Calculated properties

| Formula | Symmetry | Case | experiment | Functional | Remark | Result |
|---|---|---|---|---|---|---|
| I-42m Cu2CdGeTe4(001) on P42/mnm GeO2(100) | - | - | - | r2SCAN+rVV10 with HSE06 band edges | - | VBO (film − the substrate) 3.80 eV; CBO (film − the substrate) 0.57 eV |
| C12H16CdK2N12O16 | C2/m | - | - | r2SCAN+rVV10 | - | ΔE$_{hull}$ 0.0 meV/atom; cohesive energy of the solid 4.89 eV/atom; crystal density 2.26 g cm⁻³ |
| rock-salt barium polonide | - | - | density = 6.3 g/cm³ (halite type) | r2SCAN meta-GGA | - | crystal density 6.16 g cm⁻³; signed distance to the hull of all other phases (positive above) -281 meV/atom; cohesive energy of the solid 3.99 eV/atom |
| monoclinic ZrCu$_2$Al$_4$ | P2$_1$/m, No. 11 | - | - | r2SCAN meta-GGA | - | stiffness matrix element C$_{46}$ -0.7 GPa |
| monoclinic Li$_5$TaO$_5$ | C2/m, No. 12 | Li$_\text{Ta}$ | - | r2SCAN with HSE06 band edges | further charges may be stable | (4-/3-) level relative to the valence band maximum 3.46 eV; (4-/3-) level's depth below the conduction band minimum 1.90 eV |
| ScGa2 | Cmmm | (010) surface, ending in Ga over Sc | - | r2SCAN meta-GGA | - | electron work function 3.7 eV |
| Ca2ScNbO6 | Fm-3m | - | - | HSE06+BSE | - | binding energy E$_b$ of the lowest-energy direct exciton 0.485 eV; n at 589 nm including e–h interaction 2.275 |
| cubic Na$_4$Si$_{23}$ | Pm$\bar{3}$n, No. 223 | neutral Vac$_\text{Na}$, Wyckoff position 2a at (0, 0, 0), Na-rich limit | - | r2SCAN meta-GGA | - | formation energy 0.5 eV |
| orthorhombic calcium metaborate | Cccm, No. 66 | - | - | r2SCAN meta-GGA | - | onset energy of strong light absorption (abs. coeff. 10/μm) 8.511 eV; optical reflectivity at a wavelength of 589 nm 6.637 %; refractive index n (λ = 589 nm) 1.694; k at 589 nm 0.000; refractive index n (λ = 193 nm) 1.897; k at 193 nm 0.065 |
| monoclinic SrScO(AsO$_4$) | C2/c, No. 15 | - | - | r2SCAN meta-GGA | - | bulk elastic modulus 98 GPa |
| orthorhombic InGa$_2$N$_3$ | Cmc2$_1$, No. 36 | at a temperature of 600 K | - | r2SCAN meta-GGA | - | Λ$_{median}$ of heat-carrying phonons 140 nm; median phonon group velocity (heat-carrying modes) 3.4 km/s; median relaxation time of heat-carrying phonons 34 ps |
| cubic In$_8$BiAs$_7$ | F$\bar{4}$3m, No. 216 | - | - | r2SCAN+rVV10 | - | net spin moment 0.0 μB/atom |
| orthorhombic cadmium monosulfide | Cmmm, No. 65 | - | CdS (P63mc): cohesive energy = 2.84 eV per atom (heats of formation); CdS (phase not stated): density = 4.82 g/cm³ (single crystal, hexagonal, class 6mm) | r2SCAN meta-GGA | - | crystal density 5.34 g cm⁻³; signed distance to the hull of all other phases (positive above) 134 meV/atom; cohesive energy of the solid 2.69 eV/atom |
| hexagonal Ba$_3$Ir$_2$NbO$_9$ | P6$_3$/mmc, No. 194 | - | - | r2SCAN meta-GGA | - | hole effective mass m$_h$* in the (001) plane 2.6 m_0; hole effective mass along [001] 2.0 m_0 |
| α-aluminum(III) oxide | - | - | linear thermal expansion coefficient = 9 10⁻⁶/K (Saphikon fibre) | r2SCAN meta-GGA | - | mean linear thermal expansivity at 100 K 0.9 ppm/K; mean linear thermal expansivity at 200 K 3.6 ppm/K; mean linear thermal expansivity at 300 K 5.6 ppm/K; mean linear thermal expansivity at 400 K 6.8 ppm/K; mean linear thermal expansivity at 500 K 7.4 ppm/K; mean linear thermal expansivity at 700 K 8.1 ppm/K |
| orthorhombic Nb$_2$Rh$_3$Pt$_3$ | Pmmm, No. 47 | - | - | r2SCAN meta-GGA | - | CIELAB lightness L* 83; color coordinate a* 1; yellowness (b*) -3; chroma in the CIE L*a*b* colour space 3 |
| rhombohedral In$_2$Al$_2$P$_3$As | R3m, No. 160 | +3% (0001) biaxial strain | - | DFT (PBEsol) | - | atomic volume 24 Å^3/atom |
| FeNi2GaN | P4/mmm | - | - | r2SCAN meta-GGA | - | size of the N NMR quadrupolar coupling C$_Q$ 0.541 MHz; frequency of the uppermost N NQR line 0.406 MHz |
| triclinic U$_3$O$_8$(OH)$_2$(110) surface | P$\bar{1}$, No. 2 | - | - | r2SCAN meta-GGA | - | surface formation energy 0.4 J/m2 |
| rhombohedral SrCu$_2$Zn | R3m, No. 160 | - | - | r2SCAN meta-GGA | - | worst-axis ρ$_{0λ}$ 26.2 ×10⁻¹⁶ Ω m² |
| Y$_3$TaO$_7$(010) [C222$_1$] with a WSi$_2$(001) [I4/mmm] overlayer | - | - | - | r2SCAN+rVV10 | this method failed a lab check: work of separation | interfacial work of separation 1.26 J/m2 |
| monoclinic Li$_2$Ba$_2$SrCaSi$_2$N$_6$ | Cc, No. 9 | - | - | r2SCAN meta-GGA | - | signed distance to the hull of all other phases (positive above) 23 meV/atom |
| rhombohedral NaBa$_3$TaO$_6$ | R$\bar{3}$c, No. 167 | - | - | r2SCAN meta-GGA | - | size of the Ba NMR quadrupolar coupling C$_Q$ 70.8 MHz; frequency of the uppermost Ba NQR line 37.4 MHz; principal EFG component V$_{zz}$ at the Ta site -0.70 ×10²¹ V/m²; asymmetry parameter η of the Ta EFG tensor 0.00; size of the Ta NMR quadrupolar coupling C$_Q$ 53.5 MHz; frequency of the uppermost Ta NQR line 11.5 MHz |
| IrO$_2$ on top of AlSb(001) | - | - | - | r2SCAN with HSE06 band edges | this method failed a lab check: a barrier's change between two contacts on one III–V crystal; this method failed a lab check: a barrier's change between two nitrides or other such compounds on Si or Ge | barrier height Φ$_{Bn}$ 1.13 eV; barrier height Φ$_{Bp}$ 0.44 eV |
| Ca3Pt4Zn7 | C2/m | - | - | r2SCAN meta-GGA | - | closest Pt–Zn contact distance 2.52 angstrom; closest Ca–Pt contact distance 2.98 angstrom |
| cubic NbRhGe | F$\bar{4}$3m, No. 216 | negative charge carriers (e⁻) | - | r2SCAN with spin–orbit coupling | The undoped crystal's own electrons and holes change the coefficient by 10 μV/K or more up to 10¹⁸ per cm³ at 900 K, and the second set's often at heavier doping and lower temperature too. Those values hang on the gap, and on giving electrons and holes the same relaxation time. HSE06 gives these bands a gap of 1.33 eV | thermoelectric power (TEP) at 600 K with doping of 1e+18 per cubic centimetre -522 uV/K; thermoelectric power (TEP) at 600 K with doping of 1e+19 per cubic centimetre -326 uV/K; thermoelectric power (TEP) at 600 K with doping of 1e+20 per cubic centimetre -150 uV/K; thermoelectric power (TEP) at 600 K with doping of 1e+21 per cubic centimetre -49 uV/K |
| monoclinic KH$_2$PO$_3$S | Cm, No. 8 | - | - | HSE06 hybrid DFT | - | formation energy -1.6 eV/atom |
| orthorhombic Mn$_3$Fe | Cmcm, No. 63 | - | - | r2SCAN meta-GGA | - | density of states at the Fermi energy 0.63 per eV per atom |
| cubic CrCu$_3$Te$_4$ | P$\bar{4}$3m, No. 215 | - | - | MS-B86bl | - | calculated energy gap 0.0 eV |
| orthorhombic BiCuSnS$_4$ | Imma, No. 74 | - | - | r2SCAN with spin–orbit coupling | The undoped crystal's own electrons and holes change the coefficient by 10 μV/K or more up to 10²⁰ per cm³ at 300 K, up to 10²⁰ at 600 K and up to 10²¹ at 900 K, and the second set's often at heavier doping and lower temperature too. Those values, of which some even have their sign reversed, hang on the overlap, and on giving electrons and holes the same relaxation time. r2SCAN can close a real gap. HSE06 gives these bands a gap of 0.29 eV | intrinsic Seebeck coefficient along the c axis at 300 K 7 uV/K; intrinsic Seebeck coefficient along the c axis at 600 K -49 uV/K; intrinsic Seebeck coefficient along the c axis at 900 K -70 uV/K |
| a-Si$_{22}$Se$_{78}$ | - | - | - | r2SCAN+rVV10 | a learned potential made the glass; its conductivities tend to be high | k$_{min}$(300 K) in the Cahill-Pohl model 0.23 W/mK; Cahill–Pohl κ$_{min}$(T → ∞) 0.24 W/mK; longitudinal acoustic velocity 2.04 km/s; transverse sound velocity v$_t$ 1.10 km/s |
| monoclinic AuRhCl$_4$ | C2/c, No. 15 | - | - | r2SCAN+rVV10 | - | atomic volume 27 Å^3/atom |